Computed values

Crystal	Symmetry	System	Theory	Remark	(+1/0) CTL above the VBM [eV]	(+1/0) CTL below the CBM [eV]	(0/-1) CTL above the VBM [eV]	(0/-1) CTL below the CBM [eV]
CdPdF6	R-3	Li on Cd's site	DD-RSH-CAM	further charges may be stable	1.44	5.84	2.38	4.89